Computed values

[DFT-r2SCAN] K2VO2(PO4) (space group P21/c, #14): elastic modulus c11 = 42.4 GPa, elastic modulus c12 = 17.6 GPa, elastic modulus c13 = 17.2 GPa, elastic modulus c22 = 42.8 GPa, elastic modulus c23 = 16.0 GPa, elastic modulus c33 = 30.7 GPa
[DFT-r2SCAN] La4In3 (space group R-3, #148): elastic modulus c15 = 5.3 GPa
[DFT-r2SCAN] SrAg3Al (space group Cmcm, #63) (remark: elastically unstable): elastic modulus c44 = -3.8 GPa, elastic modulus c55 = 23.7 GPa, elastic modulus c66 = 31.2 GPa
[DFT-r2SCAN] ScCu4Al (space group F-43m, #216): elastic modulus c11 = 204 GPa, elastic modulus c12 = 101 GPa, elastic modulus c44 = 79.8 GPa
[DFT-r2SCAN] Ca2InGe (space group P21/m, #11): elastic modulus c46 = 2.1 GPa
[DFT-r2SCAN] TaNbW2B4 (space group Pmm2, #25): elastic modulus c44 = 247 GPa, elastic modulus c55 = 202 GPa, elastic modulus c66 = 264 GPa
[r²SCAN+rVV10] C4H8Cl2NpO3 (space group C2/c, #15): elastic modulus c11 = 24.7 GPa, elastic modulus c12 = 5.4 GPa, elastic modulus c13 = 8.9 GPa, elastic modulus c22 = 32.1 GPa, elastic modulus c23 = 14.2 GPa, elastic modulus c33 = 49.8 GPa
[DFT-r2SCAN] SrRuAgP (space group P4/nmm, #129): elastic modulus c11 = 148 GPa, elastic modulus c12 = 65.6 GPa, elastic modulus c13 = 36.8 GPa, elastic modulus c33 = 72.9 GPa, elastic modulus c44 = 10.5 GPa, elastic modulus c66 = 83.3 GPa
[DFT-r2SCAN] BaMgB2O5 (space group P21/c, #14): elastic modulus c46 = -20.4 GPa
[DFT-r2SCAN] TaMnCoAl (space group F-43m, #216): elastic modulus c11 = 419 GPa, elastic modulus c12 = 134 GPa, elastic modulus c44 = 148 GPa
[DFT-r2SCAN] Ta2Cr3Ge (space group P63/mmc, #194): elastic modulus c11 = 436 GPa, elastic modulus c12 = 157 GPa, elastic modulus c13 = 142 GPa, elastic modulus c33 = 459 GPa, elastic modulus c44 = 125 GPa
[r²SCAN+U] MnTeO4 (space group P2/c): elastic modulus c11 = 202 GPa, elastic modulus c12 = 105 GPa, elastic modulus c13 = 111 GPa, elastic modulus c22 = 195 GPa, elastic modulus c23 = 89.1 GPa, elastic modulus c33 = 280 GPa
[r²SCAN+rVV10] ghiaraite (CaCl2·4H2O): elastic modulus c24 = -2.4 GPa, elastic modulus c25 = 3.2 GPa, elastic modulus c26 = -1.2 GPa, elastic modulus c34 = -2.1 GPa, elastic modulus c35 = -0.2 GPa, elastic modulus c36 = -1.6 GPa
[DFT-r2SCAN] SrCu2Ga2 (space group P4/nmm, #129): elastic modulus c11 = 127 GPa, elastic modulus c13 = 58.0 GPa, elastic modulus c33 = 91.8 GPa, elastic modulus c66 = 21.6 GPa
[r²SCAN+U] ZnFeF4 (space group Cmmm, #65): elastic modulus c11 = 198 GPa, elastic modulus c12 = 34.3 GPa, elastic modulus c13 = 109 GPa, elastic modulus c22 = 212 GPa, elastic modulus c23 = 85.2 GPa, elastic modulus c33 = 184 GPa
[DFT-r2SCAN] CaY2ZrAs4 (space group P2/m): elastic modulus c46 = 18.0 GPa